Calculated properties

PET-MAD-S 1.6 (machine-learned potential) predicts that BaZnAl<sub>2</sub>(11-20) surface (R-3m) (6.5 Å thick layer) has a specific surface energy of 0.70 J m⁻².
r2SCAN predicts that the (110) surface of CaLaMgTaO6 (P21) has a specific surface energy of 1.36 J m⁻².
PET-MAD-S 1.6 (machine-learned potential) gives Y<sub>3</sub>AlN(110) surface (Cmcm) (6.8 Å thick layer) a specific surface energy of 1.19 J m⁻².
r2SCAN gives the (110) surface of Sr2GaNbO6 (I4/m) a specific surface energy of 1.29 J m⁻².
HSE03 gives the (110) surface of Al2SiSe (I-42d) (4.0 Å film) (remark: doubtful: it includes the strain energy of another functional's geometry) a specific surface energy of 0.59 J m⁻².
HSE06 predicts that BaIrNiZn(11-20) surface (R3m) (6.4 Å thick layer) (remark: doubtful: it includes the strain energy of another functional's geometry) has a specific surface energy of 0.97 J m⁻².
r2SCAN gives cubic Laves phase HfW<sub>2</sub>(110) surface a specific surface energy of 3.33 J m⁻².
r2SCAN gives Ni<sub>21</sub>Sb<sub>2</sub>P<sub>6</sub>(111) surface (Fm-3m) (spin polarisation off) a specific surface energy of 1.31 J m⁻².
PBEsol+U+SOC gives ErAgTe<sub>2</sub>(100) surface (P-42<sub>1</sub>m) (3.5 Å thick layer) (remark: doubtful: it includes the strain energy of another functional's geometry) a specific surface energy of 0.63 J m⁻².
r2SCAN predicts that the (001) surface of TaNb2Ru3 (Pmma) has a specific surface energy of 2.45 J m⁻².
r2SCAN gives Li<sub>3</sub>La<sub>2</sub>V<sub>4</sub>O<sub>12</sub>(010) surface (Cmmm) a specific surface energy of 0.94 J m⁻².
r2SCAN gives the (01-13) surface of SrGe8 (P-3m1) a specific surface energy of 0.93 J m⁻².
r2SCAN gives the (001) surface of Ba2WO5 (Pnma) (ending in Ba over O) a specific surface energy of 0.48 J m⁻².
r2SCAN+rVV10 predicts that Li<sub>3</sub>In<sub>3</sub>Sn<sub>5</sub>(221) surface (P-43m) has a specific surface energy of 0.68 J m⁻².
r2SCAN predicts that MnFe<sub>3</sub>PtPd(110) surface (Pmm2) (6.4 Å thick layer) has a specific surface energy of 1.81 J m⁻².
r2SCAN gives zirconium molybdate(001) surface (C2/c) a specific surface energy of 0.56 J m⁻².